DFT results

| Compound | Space group | Method | Result |
|---|---|---|---|
| HfYC4 | #47 | DFT (PBEsol) | volume of the conventional unit cell (6 atoms) 60.46 Å³ |
| Zr3MoRu2Si3 | Amm2 | PET-MAD-S 1.6 (machine-learned potential) | volume of the conventional unit cell (Z = 2) 290.5 Å³ |
| Rb2NaCaCl5 | Cmcm | r2SCAN+rVV10 | volume of the conventional unit cell (36 atoms) 1011 Å³ |
| cubic perovskite CsHgF3 | Pm-3m | SCAN | volume of the conventional unit cell 96.14 Å³; number of atoms in the cell 5 |